DFT results

When Ni at the Li position (Ni_Li) in chalcopyrite lithium aluminum telluride is calculated with r2SCAN+rVV10 with HSE06 band edges (remark: further charges may be stable), the zero-phonon line for electron capture in charge state +1 is 2.17 eV, the lattice reorganization energy λ (e⁻ capture, initial q = +1) is 0.22 eV, the ⟨ħω⟩ (e⁻ capture, initial q = +1) is 30 meV, the Huang–Rhys factor (lower bound) for electron capture in the +1 charge state is 7.3, the classical electron capture barrier for charge state +1 is 4.37 eV and the photoluminescence peak energy for radiative recombination of a conduction-band electron with the defect in charge state +1 is 1.95 eV.

We ran r2SCAN with HSE06 band edges on F at the S position (F_S) in monoclinic Sr2YAg5S6 [C2/m] (site 4i at 0.4 0 0.27) and found that its zero-phonon line for electron capture in charge state 0 is 1.18 eV, its lattice reorganization energy λ (e⁻ capture, initial q = 0) is 0.41 eV, its ⟨ħω⟩ (e⁻ capture, initial q = 0) is 22 meV, its Huang–Rhys factor (lower bound) for electron capture in the 0 charge state is 18.8, its classical electron capture barrier for charge state 0 is 0.36 eV and its photoluminescence peak energy for radiative recombination of a conduction-band electron with the defect in charge state 0 is 0.77 eV.

We ran r2SCAN with HSE06 band edges on N at the O position (N_O) in reidite (zirconium silicate) (remark: further charges may be stable) and found that its zero-phonon line for electron capture in charge state 0 is 3.42 eV.

We ran r2SCAN+rVV10 with HSE06 band edges on a Ni interstitial (Ni_i) in 2H-tungsten diselenide (remark: further charges may be stable) and found that its zero-phonon line for electron capture in charge state +1 is 1.34 eV, its lattice reorganization energy λ (e⁻ capture, initial q = +1) is 0.03 eV, its photoluminescence peak energy for radiative recombination of a conduction-band electron with the defect in charge state +1 is 1.32 eV and its PL FWHM (300 K, electron capture, initial charge +1) is 0.09 eV.

We ran r2SCAN+rVV10 with HSE06 band edges on I at the Se position (I_Se) in monoclinic BaAsSe3 [P2_1/c] (site 4e at 0.36 0.5 0.27) and found that its ZPL for capture of a valence-band hole (initial charge state 0) is 1.27 eV, its lattice relaxation energy for hole capture by the 0 charge state is 0.46 eV, its avg. phonon energy (h⁺ capture at q = 0) is 13 meV, its lower bound to the Huang-Rhys S factor for hole capture at a centre in charge state 0 is 35.7, its classical NMP hole-capture barrier (initial charge state 0) is 0.36 eV and its peak emission energy E_em for hole capture at charge 0 (if radiative) is 0.81 eV.

When a vacancy on the Te sublattice (V_Te) in cubic ordered Mg0.125Cd0.875Te [F-43m] (site 16e at 0.62 0.62 0.62) is calculated with r2SCAN+rVV10 with HSE06 band edges (remark: further charges may be stable), the ZPL for capture of a valence-band hole (initial charge state +1) is 1.31 eV, the lattice relaxation energy for hole capture by the +1 charge state is 1.06 eV, the avg. phonon energy (h⁺ capture at q = +1) is 8 meV, the lower bound to the Huang-Rhys S factor for hole capture at a centre in charge state +1 is 141.2 and the classical NMP hole-capture barrier (initial charge state +1) is 0.01 eV.

We ran r2SCAN with HSE06 band edges on a native S interstitial (S_i) in tetragonal Cd3BeS4 [I-42m] and found that its zero-phonon line for electron capture in charge state +1 is 2.06 eV, its lattice reorganization energy λ (e⁻ capture, initial q = +1) is 0.41 eV, its ⟨ħω⟩ (e⁻ capture, initial q = +1) is 44 meV, its Huang–Rhys factor (lower bound) for electron capture in the +1 charge state is 9.2, its classical electron capture barrier for charge state +1 is 1.67 eV and its photoluminescence peak energy for radiative recombination of a conduction-band electron with the defect in charge state +1 is 1.65 eV.

When W at the Ta position (W_Ta) in rhombohedral ordered LiTa0.25Nb0.75O3 [R3] is calculated with r2SCAN with HSE06 band edges (remark: further charges may be stable), the ZPL for capture of a valence-band hole (initial charge state 0) is 4.20 eV, the lattice relaxation energy for hole capture by the 0 charge state is 0.63 eV, the avg. phonon energy (h⁺ capture at q = 0) is 62 meV, the lower bound to the Huang-Rhys S factor for hole capture at a centre in charge state 0 is 10.2, the classical NMP hole-capture barrier (initial charge state 0) is 5.07 eV and the peak emission energy E_em for hole capture at charge 0 (if radiative) is 3.57 eV.

We ran r2SCAN with HSE06 band edges on P vacancy in MgSnP2 [I-42d] and found that its ZPL for capture of a valence-band hole (initial charge state -1) is 1.22 eV, its lattice relaxation energy for hole capture by the -1 charge state is 0.26 eV, its avg. phonon energy (h⁺ capture at q = -1) is 21 meV, its lower bound to the Huang-Rhys S factor for hole capture at a centre in charge state -1 is 12.9, its classical NMP hole-capture barrier (initial charge state -1) is 0.86 eV and its peak emission energy E_em for hole capture at charge -1 (if radiative) is 0.96 eV.

We ran r2SCAN with HSE06 band edges on Si on P's site in hexagonal Li3P [P63/mmc] and found that its ZPL for capture of a valence-band hole (initial charge state -1) is 0.82 eV, its lattice relaxation energy for hole capture by the -1 charge state is 0.23 eV, its avg. phonon energy (h⁺ capture at q = -1) is 46 meV, its lower bound to the Huang-Rhys S factor for hole capture at a centre in charge state -1 is 5.1, its classical NMP hole-capture barrier (initial charge state -1) is 0.37 eV and its peak emission energy E_em for hole capture at charge -1 (if radiative) is 0.59 eV.

We ran r2SCAN+rVV10 with HSE06 band edges on a native Se interstitial (Se_i) in orthorhombic InAsSe3 [Cmc2_1] and found that its ZPL for capture of a valence-band hole (initial charge state +1) is 0.62 eV and its lattice relaxation energy for hole capture by the +1 charge state is 0.54 eV.

We ran r2SCAN with HSE06 band edges on La vacancy in La4Zr3O12 [P1] (site 1a at 0.1 0.27 0.57) (remark: further charges may be stable) and found that its zero-phonon line for electron capture in charge state -1 is 3.13 eV and its lattice reorganization energy λ (e⁻ capture, initial q = -1) is 3.11 eV.

When antisite P on the Ge sublattice (P_Ge) in chalcopyrite zinc germanium phosphide is calculated with r2SCAN with HSE06 band edges, the ZPL for capture of a valence-band hole (initial charge state 0) is 1.49 eV, the lattice relaxation energy for hole capture by the 0 charge state is 0.32 eV, the avg. phonon energy (h⁺ capture at q = 0) is 32 meV, the lower bound to the Huang-Rhys S factor for hole capture at a centre in charge state 0 is 10.2, the classical NMP hole-capture barrier (initial charge state 0) is 1.07 eV and the peak emission energy E_em for hole capture at charge 0 (if radiative) is 1.17 eV.

We ran r2SCAN with HSE06 band edges on N at the O position (N_O) in pretulite (scandium phosphate) and found that its zero-phonon line for electron capture in charge state 0 is 4.12 eV.

When Sc at the Hf position (Sc_Hf) in hexagonal Ag2HfF6 [P-62m] is calculated with r2SCAN with HSE06 band edges (remark: further charges may be stable), the zero-phonon line for electron capture in charge state 0 is 2.69 eV, the lattice reorganization energy λ (e⁻ capture, initial q = 0) is 1.54 eV, the ⟨ħω⟩ (e⁻ capture, initial q = 0) is 42 meV, the Huang–Rhys factor (lower bound) for electron capture in the 0 charge state is 36.6, the classical electron capture barrier for charge state 0 is 0.21 eV and the photoluminescence peak energy for radiative recombination of a conduction-band electron with the defect in charge state 0 is 1.15 eV.

When As vacancy in Ga5As3S3 [Pmm2] (site 1c at 0.5 0 0.26) is calculated with r2SCAN with HSE06 band edges (remark: further charges may be stable), the zero-phonon line for electron capture in charge state +1 is 0.86 eV, the lattice reorganization energy λ (e⁻ capture, initial q = +1) is 0.62 eV, the ⟨ħω⟩ (e⁻ capture, initial q = +1) is 12 meV, the Huang–Rhys factor (lower bound) for electron capture in the +1 charge state is 50.0 and the classical electron capture barrier for charge state +1 is 0.02 eV.

We ran r2SCAN with HSE06 band edges on antisite Na on the Mg sublattice (Na_Mg) in monoclinic Na4MgTeO6 [C2] (remark: further charges may be stable) and found that its zero-phonon line for electron capture in charge state 0 is 2.80 eV, its lattice reorganization energy λ (e⁻ capture, initial q = 0) is 1.33 eV, its ⟨ħω⟩ (e⁻ capture, initial q = 0) is 58 meV, its Huang–Rhys factor (lower bound) for electron capture in the 0 charge state is 23.2, its classical electron capture barrier for charge state 0 is 0.40 eV and its photoluminescence peak energy for radiative recombination of a conduction-band electron with the defect in charge state 0 is 1.47 eV.

When a vacancy on the O sublattice (V_O) in cubic magnesium oxide (MgO) [Fm-3m] is calculated with DD-RSH-CAM (remark: further charges may be stable), the zero-phonon line for electron capture in charge state +2 is 4.64 eV, the lattice reorganization energy λ (e⁻ capture, initial q = +2) is 1.31 eV, the ⟨ħω⟩ (e⁻ capture, initial q = +2) is 70 meV, the Huang–Rhys factor (lower bound) for electron capture in the +2 charge state is 18.6, the classical electron capture barrier for charge state +2 is 2.12 eV and the photoluminescence peak energy for radiative recombination of a conduction-band electron with the defect in charge state +2 is 3.33 eV.

When Si at the Ga position (Si_Ga) in cubic Ba2GaNbO6 [Fm-3m] is calculated with r2SCAN with HSE06 band edges (remark: further charges may be stable), the ZPL for capture of a valence-band hole (initial charge state 0) is 4.06 eV, the lattice relaxation energy for hole capture by the 0 charge state is 0.84 eV, the avg. phonon energy (h⁺ capture at q = 0) is 78 meV, the lower bound to the Huang-Rhys S factor for hole capture at a centre in charge state 0 is 10.8, the classical NMP hole-capture barrier (initial charge state 0) is 3.08 eV and the peak emission energy E_em for hole capture at charge 0 (if radiative) is 3.22 eV.

We ran r2SCAN with HSE06 band edges on a vacancy on the Se sublattice (V_Se) in orthorhombic CuBSe2 [Pna2_1] (site 4a at 0.11 0.14 0.61) (remark: further charges may be stable) and found that its zero-phonon line for electron capture in charge state 0 is 1.36 eV, its lattice reorganization energy λ (e⁻ capture, initial q = 0) is 0.18 eV, its ⟨ħω⟩ (e⁻ capture, initial q = 0) is 43 meV, its Huang–Rhys factor (lower bound) for electron capture in the 0 charge state is 4.2, its classical electron capture barrier for charge state 0 is 1.95 eV and its photoluminescence peak energy for radiative recombination of a conduction-band electron with the defect in charge state 0 is 1.18 eV.

We ran r2SCAN with HSE06 band edges on a vacancy on the O sublattice (V_O) in monoclinic Al2Ge2O7 [C2/c] (site 4e at 0 0.67 0.25) and found that its ZPL for capture of a valence-band hole (initial charge state -1) is 5.09 eV, its lattice relaxation energy for hole capture by the -1 charge state is 1.17 eV, its avg. phonon energy (h⁺ capture at q = -1) is 71 meV, its lower bound to the Huang-Rhys S factor for hole capture at a centre in charge state -1 is 16.4, its classical NMP hole-capture barrier (initial charge state -1) is 3.30 eV and its peak emission energy E_em for hole capture at charge -1 (if radiative) is 3.92 eV.

When a native Ti interstitial (Ti_i) in monoclinic TiSnO3 [P2_1/m] is calculated with r2SCAN+rVV10 with HSE06 band edges (remark: further charges may be stable), the ZPL for capture of a valence-band hole (initial charge state +2) is 1.68 eV, the lattice relaxation energy for hole capture by the +2 charge state is 0.63 eV, the avg. phonon energy (h⁺ capture at q = +2) is 69 meV, the lower bound to the Huang-Rhys S factor for hole capture at a centre in charge state +2 is 9.1, the classical NMP hole-capture barrier (initial charge state +2) is 0.44 eV and the peak emission energy E_em for hole capture at charge +2 (if radiative) is 1.05 eV.

We ran r2SCAN+rVV10 with HSE06 band edges on antisite Zn on the Sn sublattice (Zn_Sn) in orthorhombic BaZnSnS4 [Fdd2] (site 16b at 0.07 0.38 0.29) (remark: further charges may be stable) and found that its zero-phonon line for electron capture in charge state -1 is 1.56 eV, its lattice reorganization energy λ (e⁻ capture, initial q = -1) is 0.72 eV, its ⟨ħω⟩ (e⁻ capture, initial q = -1) is 26 meV, its Huang–Rhys factor (lower bound) for electron capture in the -1 charge state is 28.1, its classical electron capture barrier for charge state -1 is 0.24 eV and its photoluminescence peak energy for radiative recombination of a conduction-band electron with the defect in charge state -1 is 0.84 eV.

When Zr at the Sc position (Zr_Sc) in zircon-type scandium vanadate [I4_1/amd] is calculated with r2SCAN with HSE06 band edges (remark: further charges may be stable), the ZPL for capture of a valence-band hole (initial charge state 0) is 3.58 eV, the lattice relaxation energy for hole capture by the 0 charge state is 0.91 eV, the avg. phonon energy (h⁺ capture at q = 0) is 82 meV, the lower bound to the Huang-Rhys S factor for hole capture at a centre in charge state 0 is 11.1, the classical NMP hole-capture barrier (initial charge state 0) is 1.96 eV and the peak emission energy E_em for hole capture at charge 0 (if radiative) is 2.67 eV.

When a vacancy on the Mg sublattice (V_Mg) in trigonal Mg2ZnO3 [P-3m1] is calculated with r2SCAN with HSE06 band edges, the zero-phonon line for electron capture in charge state -1 is 3.68 eV, the lattice reorganization energy λ (e⁻ capture, initial q = -1) is 1.21 eV, the ⟨ħω⟩ (e⁻ capture, initial q = -1) is 64 meV, the Huang–Rhys factor (lower bound) for electron capture in the -1 charge state is 19.0, the classical electron capture barrier for charge state -1 is 1.26 eV and the photoluminescence peak energy for radiative recombination of a conduction-band electron with the defect in charge state -1 is 2.47 eV.

When Nb at the W position (Nb_W) in monoclinic zinc tungstate (ZnWO4) [P2/c] is calculated with r2SCAN with HSE06 band edges, the zero-phonon line for electron capture in charge state 0 is 3.53 eV, the lattice reorganization energy λ (e⁻ capture, initial q = 0) is 1.05 eV, the ⟨ħω⟩ (e⁻ capture, initial q = 0) is 51 meV, the Huang–Rhys factor (lower bound) for electron capture in the 0 charge state is 20.4, the classical electron capture barrier for charge state 0 is 1.47 eV and the photoluminescence peak energy for radiative recombination of a conduction-band electron with the defect in charge state 0 is 2.48 eV.

We ran r2SCAN with HSE06 band edges on S on As's site in Ag3AsS4 [Pmn21] and found that its zero-phonon line for electron capture in charge state +1 is 0.84 eV, its lattice reorganization energy λ (e⁻ capture, initial q = +1) is 0.84 eV, its ⟨ħω⟩ (e⁻ capture, initial q = +1) is 28 meV and its classical electron capture barrier for charge state +1 is 0.00 eV.

When Nb at the Ti position (Nb_Ti) in ecandrewsite (zinc metatitanate) is calculated with DD-RSH-CAM, the ZPL for capture of a valence-band hole (initial charge state 0) is 4.41 eV, the lattice relaxation energy for hole capture by the 0 charge state is 1.16 eV, the avg. phonon energy (h⁺ capture at q = 0) is 76 meV, the lower bound to the Huang-Rhys S factor for hole capture at a centre in charge state 0 is 15.4, the classical NMP hole-capture barrier (initial charge state 0) is 2.26 eV and the peak emission energy E_em for hole capture at charge 0 (if radiative) is 3.24 eV.

When Pr on Cd's site in Cs2CdSn3Se8 [P212121] is calculated with r2SCAN+rVV10 with HSE06 band edges (remark: further charges may be stable), the ZPL for capture of a valence-band hole (initial charge state -1) is 1.75 eV, the lattice relaxation energy for hole capture by the -1 charge state is 0.47 eV, the avg. phonon energy (h⁺ capture at q = -1) is 15 meV, the lower bound to the Huang-Rhys S factor for hole capture at a centre in charge state -1 is 30.6, the classical NMP hole-capture barrier (initial charge state -1) is 0.87 eV and the peak emission energy E_em for hole capture at charge -1 (if radiative) is 1.28 eV.

We ran r2SCAN+rVV10 with HSE06 band edges on a vacancy on the Se sublattice (V_Se) in orthorhombic Cd2ZnSe3 [Imm2] (site 2b at 0 0.5 0.72) and found that its zero-phonon line for electron capture in charge state +1 is 1.07 eV, its lattice reorganization energy λ (e⁻ capture, initial q = +1) is 0.79 eV, its ⟨ħω⟩ (e⁻ capture, initial q = +1) is 13 meV, its Huang–Rhys factor (lower bound) for electron capture in the +1 charge state is 61.7 and its classical electron capture barrier for charge state +1 is 0.02 eV.

We ran r2SCAN+rVV10 with HSE06 band edges on Mg on In's site in In2Se2S [I41md] (remark: further charges may be stable) and found that its zero-phonon line for electron capture in charge state 0 is 1.61 eV, its lattice reorganization energy λ (e⁻ capture, initial q = 0) is 0.84 eV, its ⟨ħω⟩ (e⁻ capture, initial q = 0) is 19 meV, its Huang–Rhys factor (lower bound) for electron capture in the 0 charge state is 42.9, its classical electron capture barrier for charge state 0 is 0.18 eV and its photoluminescence peak energy for radiative recombination of a conduction-band electron with the defect in charge state 0 is 0.78 eV.

We ran r2SCAN+rVV10 with HSE06 band edges on N at the Te position (N_Te) in orthorhombic BaMgTe2 [Pnma] (site 4c at 0.13 0.25 0.75) and found that its zero-phonon line for electron capture in charge state 0 is 1.53 eV, its lattice reorganization energy λ (e⁻ capture, initial q = 0) is 0.54 eV, its ⟨ħω⟩ (e⁻ capture, initial q = 0) is 25 meV, its Huang–Rhys factor (lower bound) for electron capture in the 0 charge state is 22.0, its classical electron capture barrier for charge state 0 is 0.45 eV and its photoluminescence peak energy for radiative recombination of a conduction-band electron with the defect in charge state 0 is 0.99 eV.